Computed values

HgAg4Si2S7 (Cc) by r2SCAN meta-GGA → mh* along b 0.72 mₑ, valence-band hole effective mass at an angle of 7° to c 1.2 mₑ, hole effective mass mh* at 7° from the (100) normal 9.0 mₑ
Hf2MnNa2Se6 (C2/m) by r²SCAN+rVV10 → mh* along b 1.5 mₑ, hole mass 5° off the a-axis 3.0 mₑ, hole effective mass at 5° from the normal to the ab plane 14 mₑ
Zn3LaSb3 (P63/mmc) by r²SCAN+rVV10 → basal-plane hole effective mass 0.31 mₑ, m*h,∥c 0.62 mₑ
C15H15F3N2O2S (P-1) by r²SCAN+rVV10 → hole mass 7° off the a-axis 7.3 mₑ, effective hole mass at 18 degrees from the direction perpendicular to the a–c plane 22 mₑ
C14H8F16I2N2 (P-1) by r²SCAN+rVV10 → hole mass 3° off the a-axis 27 mₑ
HgRbBrF2 (P21/m) by r²SCAN+rVV10 → hole effective mass along a 4.3 mₑ, mh* along b 5.6 mₑ, mh* (⊥ ab plane) 35 mₑ
Rb4As2Se5 (Cm) by r²SCAN+rVV10 → mh* along b 2.1 mₑ, hole effective mass at 14° from the normal to the ab plane 2.8 mₑ, hole mass 14° off the a-axis 6.4 mₑ
ThAgKCl6 (P-31c) by r²SCAN+rVV10 → basal-plane hole effective mass 33 mₑ